Computed values

formula, space group, theory, unscreened plasma energy of free electrons [eV], least unscreened plasma energy over polarisations [eV], lowest plasmon [eV], sunlight absorbed by an opaque piece [%], daylight through a 10 nm film [%], width of hyperbolic range [eV]
YSn2Te4, "Cmcm, orthorhombic", r2SCAN+rVV10, 2.68, 2.16, 15.14, 55, 22, 0.00